DFT results

Calculations on tetragonal Ni5Sc4Sr in P4/mmm, No. 123 with r2SCAN meta-GGA (remark: metallic, and in good metals electrons carry most of the heat) yield a Pugh's ductility index (B/G) of 2.33, a longitudinal sound velocity vL of 5.13 km s⁻¹, a S-wave velocity VS of 2.68 km s⁻¹, a Debye sound velocity vD of 3.00 km s⁻¹, a Debye temperature of 348 K and an amorphous limit of the lattice thermal conductivity of 0.89 W/m-K.
With r2SCAN meta-GGA, we obtain for rhombohedral Ti11CaB24 in R-3m, No. 166 a ΔHf of -1.00 eV per atom.